Simulation summary

When Al2BAs3 [Imm2] (-0.5% biaxial strain in the (100) plane) is calculated with TM, the elastic strain energy is 0.654 meV atom⁻¹ and the mean in-plane stress (negative in compression) is -1.085 GPa.